Calculated properties

* 2H-niobium diselenide, substitutional Br impurity at the Se site (Br$_\text{Se}$), substituted fraction x = 1/16: r2SCAN+D3(BJ)-ATM (remark: doubtful: the cells may differ in a second way, such as a distortion that only some of them made, so their differences needn't come from the stated change) substitutional energy -0.82 eV
* Sc$_2$MoCr (P4mm): DFT-r2SCAN first-neighbor distance r(Mo–Cr) 2.57 Å, first-neighbor distance r(Sc–Cr) 2.84 Å, first-neighbor distance r(Sc–Mo) 2.88 Å
* double perovskite Ba$_2$MgMoO$_6$, substitutional F impurity at the O site (F$_\text{O}$), defect formation energy minimized over growth conditions: r2SCAN with HSE06 band edges (remark: further charges may be stable) midgap formation energy -0.95 eV
* K$_3$Zn$_2$F$_7$ (I4/mmm), Zn vacancy (V$_\text{Zn}$): r2SCAN with HSE06 band edges (remark: further charges may be stable) emission bandwidth at 300 K for electron capture by a center of charge -1 0.76 eV
* ScAsTe (Pnma): DFT-r2SCAN formation energy from the elements -1.10 eV/atom
* Ba$_{24}$RhSn$_7$O$_{40}$ (I$\bar{4}$): r2SCANh mass density 5.93 g/cm3, formation energy ΔE$_{cp}$ relative to the most competing phases 102 meV atom⁻¹
* Cd$_4$BeSe$_5$ (I$\bar{4}$), substitutional Al impurity at the Be site (Al$_\text{Be}$), defect formation energy minimized over growth conditions: r2SCAN+rVV10 with HSE06 band edges E$_{form}$ at the VBM (q = +1) -1.63 eV, E$_{form}$ at the VBM (q = 0) 0.32 eV
* YRuCuGe$_2$ (I$\bar{4}$m2): DFT-r2SCAN number of electrons in occupied 4d states per Y atom 2.1, centroid of the occupied Y 4d PDOS (E$_F$ = 0) -2.72 eV, number of electrons in occupied 4d states per Ru atom 7.6, centroid of the occupied Ru 4d PDOS (E$_F$ = 0) -2.42 eV, number of electrons in occupied 3d states per Cu atom 9.7, centroid of the occupied Cu 3d PDOS (E$_F$ = 0) -3.71 eV
* polar orthorhombic ZrO$_2$(100) contacted by Ni(100): r2SCAN+rVV10 with HSE06 band edges (remark: this method failed a lab check: a barrier's change between two metals on one substrate) Schottky barrier height for electrons 1.36 eV, Schottky barrier height for holes 4.14 eV [lab value: Ni on ZrO2: Schottky barrier for holes 3.76 eV (single crystal, (001) face, yttria-stabilised substrate, 0.5 monolayer Al at interface, XPS); Ni on ZrO2 (cubic): Schottky barrier for electrons 2.04 eV (single crystal, (001) face, yttria-stabilised, about 0.5 monolayer Al at interface, from gap 5.80 eV minus hole barrier, XPS)]
* Cu$_2$HgSiTe$_2$S$_2$ (C2), substitutional N impurity at the Te site (N$_\text{Te}$): r2SCAN with HSE06 band edges acceptor level (0/-) above E$_v$ 0.02 eV, acceptor level (0/-) below E$_c$ 0.99 eV
* Sc4SbSe2 (Cmcm): DFT-r2SCAN color coordinate L* 70, CIELAB red-green coordinate a* -2, CIE 1976 b* coordinate 14, C*$_{ab}$ 14
* 1T-tantalum ditelluride (P$\bar{3}$m1): r2SCAN+rVV10 average DOS within approximately ±0.2 eV of the Fermi level 0.575 states/eV per atom, average Fermi velocity 5.204 10⁵ m/s